Simulation summary

r2SCAN0 run on trigonal barium magnesium niobate (P3̄m1, #164) finished: unit cell volume (Z = 1) = 202.3 Å³, volume per atom = 13.49 Å³
r2SCAN run on tetragonal OsTc₄Ta₅ (P4/mmm, #123) finished: unit cell volume (Z = 1) = 159.4 Å³, volume per atom = 15.94 Å³
HSE06 run on ZnO (F-43m) finished: unit cell volume = 95.44 Å³, number of atoms in the cell = 8, volume per atom = 11.93 Å³
r2SCAN run on tetragonal Mo₄V₅ (I4/mmm, #139) finished: unit cell volume (Z = 2) = 255.6 Å³
HSE06+D3 run on monoclinic BiCaBS₄ (C2/m, #12) finished: unit cell volume = 654.2 Å³, number of atoms in the cell = 28
r2SCAN run on rhombohedral In₂Al₂AsBi₃ (R3m, #160) finished: unit cell volume (hexagonal axes) = 785.4 Å³, number of formula units Z = 3
r2SCAN run on K2Ti5Se8 (Pm) finished: unit cell volume = 332.9 Å³, number of atoms in the cell = 15
GFN1-xTB (tight binding) run on cubic copper (Im3̄m, #229) finished: unit cell volume = 28.24 Å³, number of atoms in the cell = 2
GFN1-xTB (tight binding) run on monoclinic Ni₄Co₄Si₃Ge (Pm, #6) finished: unit cell volume = 136.0 Å³, number of formula units Z = 1
r2SCAN+rVV10 run on tetragonal Mn₂MgCs₂Te₄ (P4₂/nnm, #134) finished: unit cell volume = 635.8 Å³, number of formula units Z = 2
MACE-MPA-0+D3(BJ) (machine-learned potential) run on orthorhombic Cd₃MgS₂Te₂ (Fmm2, #42) finished: unit cell volume (32 atoms) = 935.1 Å³
r2SCAN run on B2AsP (Pmc21) finished: unit cell volume = 101.0 Å³, number of formula units Z = 2
r2SCAN run on TaCu2Al (P4mm) finished: unit cell volume (4 atoms) = 55.35 Å³
r2SCAN+D3(BJ) run on monoclinic indium tantalate (C2/m, #12) finished: unit cell volume = 339.8 Å³, number of atoms in the cell = 24
MACE-MPA-0 (machine-learned potential) run on orthorhombic calcium strontium orthosilicate (Cmcm, #63) finished: unit cell volume (Z = 4) = 327.5 Å³, volume per atom = 11.70 Å³
SG4 run on monoclinic Al₂Ni₂Co₄NbTi₃ (Cm, #8) finished: unit cell volume = 304.4 Å³, number of formula units Z = 2, volume per atom = 12.68 Å³
r2SCAN run on rhombohedral TaLi₇O₆ (R3, #146) finished: unit cell volume (hexagonal axes) = 383.9 Å³, number of formula units Z = 3, volume per atom = 9.140 Å³
r2SCAN run on cristobalite-type boron arsenate finished: unit cell volume = 137.2 Å³, number of atoms in the cell = 12, volume per atom = 11.43 Å³
SevenNet-0 (machine-learned potential) run on rhombohedral Al₄Cu₂Co (R3̄m, #166) finished: unit cell volume (hexagonal axes, Z = 3) = 289.3 Å³
r2SCAN run on hexagonal Zr₂SmN₃ (P6₃mc, #186) finished: unit cell volume (12 atoms) = 158.3 Å³
PBEsol run on tetragonal RbCsClI (P4mm, #99) finished: unit cell volume (4 atoms) = 187.2 Å³
HSE06 run on Sr4Ag3AuBi4 (P-43m) finished: unit cell volume = 367.2 Å³, number of formula units Z = 1
MS-PBEl run on orthorhombic RhAsO₄ (Cmmm, #65) finished: unit cell volume = 122.6 Å³, number of atoms in the cell = 12
r2SCAN+rVV10 run on orthorhombic PdSc₃ (Immm, #71) finished: unit cell volume (8 atoms) = 166.8 Å³
r2SCAN+rVV10 run on Zr2VCN2 (P3m1) finished: unit cell volume (6 atoms) = 66.65 Å³
GFN1-xTB (tight binding) run on NiAs-type aluminum arsenide (P6₃/mmc, #194) (remark: doubtful: it relaxed to a cell whose proportions differ from the given one's by over 8%) finished: unit cell volume (4 atoms) = 67.01 Å³
BEEF-vdW run on RhSeBr (P3m1) finished: unit cell volume (Z = 1) = 74.68 Å³
PBEsol run on trigonal Al₄Ga₂P₃Sb₃ (P3m1, #156) finished: unit cell volume = 293.9 Å³, number of formula units Z = 1
PBEsol run on monoclinic BiTeS (C2/m, #12) finished: unit cell volume (12 atoms) = 354.0 Å³, volume per atom = 29.50 Å³
r2SCAN run on Y2Si2O7 (P21/c) finished: unit cell volume = 572.9 Å³, number of atoms in the cell = 44, volume per atom = 13.02 Å³
PBE run on Sn2ZrPbO6 (P4/mmm) finished: unit cell volume = 148.9 Å³, number of atoms in the cell = 10, volume per atom = 14.89 Å³
r2SCAN run on tetragonal SnGaPt₂Ba (P4/nmm, #129) finished: unit cell volume (Z = 2) = 228.4 Å³